MgNi₆Si₆ [#191] by DFT (r2SCAN) => unscreened plasma energy of the conduction electrons 4.11 eV, lowest of the three principal unscreened plasma energies 3.14 eV, lowest volume plasmon energy E_p 20.43 eV, Q_LSP (−ε′/ε″) at 633 nm 0.02, solar absorptance α_s (opaque) 46 %, visible transmittance T_vis at a film thickness of 10 nm 30 %
CuAu-ordered In₀.₅Al₀.₅As by HSE06 + spin-orbit coupling => intrinsic Seebeck coefficient at 900 K -521 μV K⁻¹
Ta₂Ti₂W₃ [#166], in the Ta₂W₃Mo₂ lattice by PET-OMat-S (machine-learned potential) => c44 34.30 GPa, Poisson's ratio from the Hill-averaged bulk and shear moduli 0.419, longitudinal sound velocity v_l (polycrystalline) 4.131 km s⁻¹, v_t (polycrystal) 1.543 km s⁻¹, Debye temperature from elastic constants 204.7 K
BiGe₁₅Sb₃₁TeZn₁₆ [#1] by HSEsol => heat of formation 0.0 eV atom⁻¹
C₈H₆Cl₂O₄ [#62], oxygen vacancy defect, defect on 8d at 0.1, 0.1, 0.12, atomic chemical potentials from the phases the material would decompose to by r2SCAN+rVV10 with HSE06 band edges (remark: Its formation energy is below zero at every Fermi level, so either the crystal takes up this defect in bulk, or a competing phase that would limit it isn't listed) => ΔE_f(q = 0) with the Fermi energy at the VBM -0.79 eV
La2Ni2Al [C2/c] by DFT (r2SCAN) => Fermi-level density of states 0.70 per eV per atom
GaSn₂Y₆ [#189] by hybrid DFT (HSE06) (remark: doubtful: it includes the strain energy of another functional's geometry) => heat of formation -0.7 eV atom⁻¹
Co₂PdSe₄ [#1], ordered P1 structure by DFT (r2SCAN) => heat of formation -0.3 eV atom⁻¹
Pmc21 ScAlN2(100) [wurtzite (11-20)] on P-4m2 InGaSb2(100) [zincblende (110)] by r2SCAN+rVV10 => ideal work of separation (W_sep) 0.830 J/m2, shortest film–substrate distance 1.91 Å, potential step due to the interface dipole -0.184 eV
HfN₄NbTi₂ [#139] by DFT-LDA => computed VBM–CBM gap 0.0 eV
MnNbO₄ [#119] by r2SCAN+U => electric field gradient V_zz at Mn -4.20 ×10²¹ V/m², EFG asymmetry parameter η at the Mn site 0.00, magnitude of the Mn quadrupole coupling constant 33.5 MHz, highest NQR transition frequency for Mn 10.0 MHz, electric field gradient V_zz at Nb 4.32 ×10²¹ V/m², EFG asymmetry parameter η at the Nb site 0.00
AuCuTe [#62] by DFT (r2SCAN) => current spin polarization (I_maj − I_min)/(I_maj + I_min) 0.00 %, lowest plasma frequency ω_p along any direction 1.62 eV, ω_p (maximum over directions) 2.38 eV, product of bulk resistivity and electron mean free path 63.5 10⁻¹⁶ Ω m², resistivity × electron MFP, best axis 46.9 10⁻¹⁶ Ω m², resistivity × electron MFP, worst axis 96.7 10⁻¹⁶ Ω m²